* Bi (space group Im-3m): r2SCAN+rVV10 (remark: has imaginary modes) lowest phonon frequency ω_min (imaginary shown as negative) -45 cm⁻¹, highest lattice vibrational frequency 72 cm⁻¹
* W3NbRh2 (space group Fmm2): BEEF-vdW DOS within ~0.2 eV of EF 1.042 states/eV per atom
* RbBe2(BO3)F2 (space group R-3c): r2SCAN meta-GGA highest lattice vibrational frequency 1414 cm⁻¹, maximum ωLO(Γ) 1398 cm⁻¹, arithmetic mean of the phonon frequencies 521 cm⁻¹, Debye temperature θD from the average phonon frequency 1000 K, largest phonon DOS gap 243 cm⁻¹, phonon zero-point energy EZP 97.0 meV/atom
* monoclinic Cd₂Zn₄S₂TeSe₃ (space group C2), on the lattice of Mg2Zn4S2TeSe3: MN12-SX computed band-gap energy 1.94 eV
* triclinic Fr₂Bi₂O₅ (space group P1): HSE06 hybrid DFT computed smallest direct band-gap energy Eg,dir 3.32 eV, computed band-gap energy (incl. SOC) 3.09 eV, computed SOC-corrected minimum direct gap 3.23 eV
* tetragonal Mg₆PdSn (space group P4/mmm), 119Sn Mössbauer spectrum: r2SCAN meta-GGA δIS (Sn, rel. to CaSnO₃ or SnO₂) 2.09 mm/s, Sn Mössbauer ΔEQ -0.79 mm/s, Vzz at the Sn nucleus 9.50 ×10²¹ V/m², electric field gradient asymmetry η at the tin nucleus 0.00
* 2H-MoS₂ (space group P6₃/mmc), complex formed by a vacancy on the Mo sublattice and a F substitutional on S (V_Mo–F_S): HSE06 hybrid DFT acceptor ionization energy (-1/0) 0.34 eV, (-1/0) thermodynamic transition level below the conduction band edge 1.10 eV, (-2/-1) thermodynamic transition level above the valence band edge 0.97 eV, (-2/-1) thermodynamic transition level below the conduction band edge 0.47 eV
* rhombohedral K₃Ir₂O₆ (space group R3̄): r2SCAN meta-GGA 11 component of the elastic stiffness tensor in Voigt notation 81.9 GPa, 12 component of the elastic stiffness tensor in Voigt notation 37.3 GPa, 13 component of the elastic stiffness tensor in Voigt notation 27.7 GPa, 33 component of the elastic stiffness tensor in Voigt notation 221 GPa, 44 component of the elastic stiffness tensor in Voigt notation 14.4 GPa, 14 component of the elastic stiffness tensor in Voigt notation 5.6 GPa
* monoclinic HfO₂, complex formed by a Li interstitial defect and a Lu substitutional on Hf (Liᵢ–Lu_Hf): HSE06 hybrid DFT total magnetisation (charge state +1) 1 μB, total magnetisation (charge state 0) 0 μB
* monoclinic Ba₂CuAu₆In (space group C2/m): r2SCAN meta-GGA ε″ (interband, 3 eV) 7.3, ε″ (interband, 5 eV) 4.8
* tetragonal La₆MgZn (space group I4/mmm): r2SCAN meta-GGA volume per atom 33.8 Å^3/atom
* monoclinic MnTiO₄ (space group P2₁/c), at 600 K: r2SCAN+U phonon thermal conductivity (κph) 6.8 W/(m·K), phonon thermal conductivity of the isotopically pure crystal 6.8 W/(m·K), lattice thermal conductivity of a polycrystal with 100 nm grains 5.5 W/(m·K), thermal diffusivity α (lattice only) 1.8 mm²/s, volumetric heat capacity at constant volume 3.83 MJ/(m³ K), heat-capacity-weighted anharmonic linewidth (% of frequency) 4.5